{"formula": "Ga2 Ge1 In1", "sg": "R-3m", "xc": "DFT (r2SCAN)", "states at the Fermi level [per eV per atom]": 0.43}